W₂B₃ [No. 44], face: (0 1 0), rich: B / r²SCAN / (010) surface energy γ for the lowest-energy termination at the boron-rich limit: 3.00 J m⁻² / work function of the energetically preferred (010) termination in the boron-rich limit: 5.52 eV